{"formula": "monoclinic Ge3C2", "sg": "Cm", "xc": "GFN1-xTB (tight binding)", "remark": "doubtful: it relaxed to a cell whose proportions differ from the given one's by over 8%", "unit cell volume [Å³]": 292.4, "number of atoms in the cell": 20}
{"formula": "tetragonal Ta3Nb2S2", "sg": "I4/mmm", "xc": "r2SCAN", "volume of the conventional unit cell [Å³]": 243.2, "number of atoms in the cell": 14}
{"formula": "Si2O3(SO4)", "sg": "C2", "xc": "r²SCAN0", "conventional cell volume (Z = 2) [Å³]": 290.4}
{"formula": "orthorhombic YSc2Rh3Ni3In3", "sg": "Imm2", "xc": "SevenNet-l3i5 (machine-learned potential)", "volume of the conventional unit cell (24 atoms) [Å³]": 404.7}
{"formula": "SmBiO2S", "sg": "P3m1", "xc": "r2SCAN", "conventional cell volume [Å³]": 90.85, "number of atoms in the cell": 5}
{"formula": "cubic Cs2RbFeCl6", "sg": "Fm-3m", "xc": "r²SCAN+U+rVV10", "volume of the conventional unit cell (40 atoms) [Å³]": 1274}
{"formula": "cubic Na3NbS4", "sg": "I-43m", "xc": "revTPSS", "volume of the conventional unit cell [Å³]": 361.8, "number of formula units Z": 2}
{"formula": "trigonal Ge2Bi2S5", "sg": "P-3m1", "xc": "LDA", "unit cell volume (Z = 1) [Å³]": 196.7}
{"formula": "Al5BN6", "sg": "P3m1", "xc": "PBE", "volume of the unit cell (12 atoms) [Å³]": 118.9}
{"formula": "B2 YZn", "sg": "Pm-3m", "xc": "LDA", "conventional cell volume [Å³]": 41.91, "number of formula units Z": 1, "volume per atom [Å³]": 20.95}
{"formula": "tetragonal HfPt2Ni", "sg": "I4/mmm", "xc": "TPSS", "unit cell volume (Z = 2) [Å³]": 121.0}
{"formula": "In5B3N8", "sg": "Cmm2", "xc": "PBEsol", "unit cell volume [Å³]": 358.3, "number of formula units Z": 2}